Calculated properties

Q: What does DFT-r2SCAN give for SrY₂Ga₆ (space group P6/mmm)?
A: The permittivity at 633 nm (ε1) is -2.8 and the permittivity at 633 nm (ε2) is 16.

Task: estimate the DFT-r2SCAN result for Rh₄Zn₅Ge (space group C2/m).
Answer: permittivity at 633 nm (ε1) -1.6 and permittivity at 633 nm (ε2) 18

Task: estimate the DFT-r2SCAN result for Pd2InBi (space group P4/mmm).
Answer: permittivity at 633 nm (ε1) -0.97 and permittivity at 633 nm (ε2) 26

Task: estimate the DFT-r2SCAN result for ordered ScSe₀.₈S₀.₂ (space group I4/m).
Answer: permittivity at 633 nm (ε1) -4.6 and permittivity at 633 nm (ε2) 4.4

Q: What does DFT-r2SCAN give for Sc3Zn3N (space group Fd-3m)?
A: The permittivity at 633 nm (ε1) is -4.1 and the permittivity at 633 nm (ε2) is 15.

Q: What does DFT-r2SCAN give for Y₂FeCo₃Si₄ (space group P-4m2)?
A: The permittivity at 633 nm (ε1) is -1.8 and the permittivity at 633 nm (ε2) is 14.

Task: estimate the DFT-r2SCAN result for WOs3 (space group P63/mmc).
Answer: permittivity at 633 nm (ε1) 6.3 and permittivity at 633 nm (ε2) 19

Task: estimate the DFT-r2SCAN result for Y₅In (space group P4/mmm).
Answer: permittivity at 633 nm (ε1) 0.20 and permittivity at 633 nm (ε2) 14

Q: What does r²SCAN+rVV10 give for LaAtBr (space group Cmcm)?
A: The permittivity at 633 nm (ε1) is 2.7 and the permittivity at 633 nm (ε2) is 2.4.

Q: What does DFT-r2SCAN give for Pd₃ZnIn₂ (space group P4/mmm)?
A: The permittivity at 633 nm (ε1) is -7.1 and the permittivity at 633 nm (ε2) is 3.7.

Task: estimate the DFT-r2SCAN result for ScAgAl₂ (space group Pnma).
Answer: permittivity at 633 nm (ε1) -0.01 and permittivity at 633 nm (ε2) 30

Q: What does DFT-r2SCAN give for AgTi₃S₆ (space group R-3)?
A: The permittivity at 633 nm (ε1) is 5.2 and the permittivity at 633 nm (ε2) is 7.4.

Task: estimate the DFT-r2SCAN result for TiNbGe (space group P-62m).
Answer: permittivity at 633 nm (ε1) -4.7 and permittivity at 633 nm (ε2) 31

Q: What does DFT-r2SCAN give for ordered Ba₀.₅Sr₀.₅CuAs (space group P-3m1)?
A: The permittivity at 633 nm (ε1) is 14 and the permittivity at 633 nm (ε2) is 13.

Task: estimate the DFT-r2SCAN result for LaCoGe3 (space group I4mm).
Answer: permittivity at 633 nm (ε1) 3.1 and permittivity at 633 nm (ε2) 29

Q: What does DFT-r2SCAN give for Sc₂Hf₂Zr (space group R-3m)?
A: The permittivity at 633 nm (ε1) is -3.8 and the permittivity at 633 nm (ε2) is 16.

Task: estimate the DFT-r2SCAN result for CaTiIr₂Ga (space group I-4m2).
Answer: permittivity at 633 nm (ε1) 6.3 and permittivity at 633 nm (ε2) 17

Q: What does DFT-r2SCAN give for Ni₅GeB (space group P4/mmm)?
A: The permittivity at 633 nm (ε1) is -4.4 and the permittivity at 633 nm (ε2) is 25.

Q: What does DFT-r2SCAN give for Y₃MgAl₈ (space group P3m1)?
A: The permittivity at 633 nm (ε1) is -0.71 and the permittivity at 633 nm (ε2) is 29.

Task: estimate the DFT-r2SCAN result for LaRu₂Ge₂ (space group I4/mmm).
Answer: permittivity at 633 nm (ε1) 6.6 and permittivity at 633 nm (ε2) 18

Q: What does DFT-r2SCAN give for SrMgCuGa₂ (space group Imm2)?
A: The permittivity at 633 nm (ε1) is -0.87 and the permittivity at 633 nm (ε2) is 17.

Q: What does DFT-r2SCAN give for Ba2Au5Ge (space group Imm2)?
A: The permittivity at 633 nm (ε1) is 0.00 and the permittivity at 633 nm (ε2) is 12.

Q: What does r²SCAN+rVV10 give for Y₈Sn₃SbTe₄ (space group R-3m)?
A: The permittivity at 633 nm (ε1) is 6.2 and the permittivity at 633 nm (ε2) is 12.

Task: estimate the DFT-r2SCAN result for Sc3RuZn8 (space group P3m1).
Answer: permittivity at 633 nm (ε1) 0.41 and permittivity at 633 nm (ε2) 21